Crystal	Symmetry	Theory	Result
HfVSe3Te	P3m1, trigonal	rVV10	cell volume V 149.6 Å³; number of atoms in the cell 6
MgCdSe2	P3m1, trigonal	r2SCAN+rVV10	cell volume 98.16 Å³; number of formula units Z 1; volume per atom 24.54 Å³
TaRuRhCo	Pmmm, orthorhombic	DFT-PBEsol	unit cell volume (4 atoms) 53.72 Å³
Fe2Ga2Ge3	P-4m2, tetragonal	DFT (r2SCAN)	unit cell volume 1374 Å³; number of atoms in the cell 77